First-principles data

formula; symmetry; case; functional; remark; result
CsRbIBr; No. 44; -; PET-MAD-S 1.6 (machine-learned potential); -; average volume per atom 49.5 Å3/atom
RbCu2RhCl8; No. 147; -; r2SCAN+rVV10; -; "me* (DOS) 2.3 m_e; Nc at 300 K 9e+19 cm⁻³; splitting between the lowest CB and the next like-spin CB 0.09 eV; ΔE from CBM to opposite-spin CBM 1.74 eV; hole eff. mass 3.2 m_e; valence-band density-of-states effective mass 6.1 m_e"
Sc4Pd2Zn5; No. 10; -; DFT-r2SCAN; -; computed band gap Eg 0.00 eV
Mo6Co7; R-3m; (0001) surface, ending in 3 Co over Mo and, on the other side, ending in Mo over Co; DFT-r2SCAN; -; "mean specific surface energy 2.88 J/m²; average of the principal surface stresses (mean of both faces, tension positive) 2.2 N/m"
ZrNbW6; No. 123; -; DFT-r2SCAN; -; "average partial charge on zirconium by Bader partitioning 1.23 e; average partial charge on niobium by Bader partitioning 0.78 e; average partial charge on tungsten by Bader partitioning -0.33 e"
monoclinic hafnium oxide; No. 14; Y_Hf–Sc_Hf center; DFT-HSE06; "the host may rearrange around Sc_Hf–Y_Hf(+2); the host may rearrange around Sc_Hf–Y_Hf(+1)"; "charge-state transition level (2+/+) referenced to the VBM 0.17 eV; charge-state transition level (2+/+) under the CBM 5.52 eV"
Li31Mg7Mn6N26; P1; -; r2SCANh; -; average volume per atom 9.9 Å3/atom
BaZrAs2; No. 166; -; r2SCAN+rVV10; -; "reflectance dip wavelength 480 nm; reflectivity at the bottom of the spectral dip 27 %"
Na2BaSnTe4; No. 121; -; r2SCAN+rVV10; -; "occupied Te 5s band centre relative to the VBM -10.54 eV; occupation n_5p per Te atom 4.8; occupied Te 5p band centre relative to the VBM -1.88 eV"
BiRhCl6; C2; -; r2SCAN+rVV10; -; "nearest-neighbour Rh–Cl distance 2.35 Å; nearest-neighbour Bi–Cl distance 2.70 Å"
MnGa4; No. 229; -1% biaxial strain in the (111) plane; DFT-PBEsol; -; total magnetic moment per atom 0.00 μB/atom
AgCuCdSiSe4; No. 82; point defect F_Se, in the growth that favours it most; r2SCAN with HSE06 band edges; -; "formation energy (charge +1, Fermi level at VBM) 0.57 eV; formation energy (charge 0, Fermi level at VBM) 1.93 eV; formation energy (charge -1, Fermi level at VBM) 3.63 eV"
Pb4MnS5; No. 79; -; DFT-HSE06; -; "computed smallest direct gap 1.62 eV; bandgap calculated with spin–orbit coupling (SOC) 1.08 eV"
Rb2PdTe2; No. 71; -; r2SCAN+rVV10 shifted to the HSE06 gap; -; "computed absorption onset relative to the band gap 1.09 eV; photon energy at which the direct absorption coefficient reaches 10 μm⁻¹ 2.30 eV; 589 nm absorption coefficient due to k-conserving transitions 0.30 per μm; theoretical maximum power conversion efficiency of a 0.5 μm thick solar cell from direct absorption 8.1 %"
RbBa2GaSe4; Pnma; -; DFT-HSE06; -; computed smallest direct gap 3.39 eV
YPbH; No. 187; -; DFT-r2SCAN; -; D(EF) with spin-orbit interaction 0.23 per eV per atom